Within r2SCAN+rVV10, TlRbSiS₃ in C2/m, monoclinic is found to have a m*_DOS,e of 1.53 m₀, a hole DOS mass of 2.23 m₀, a smallest vertical gap to the next band up among states near the conduction band edge of 0.98 eV, a lightest principal electron mass of 0.78 m₀, an effective electron mass m_n* in the direction of largest mass of 2.40 m₀ and an energy of the lowest opposite-spin conduction state above the conduction band minimum of 0.00 eV.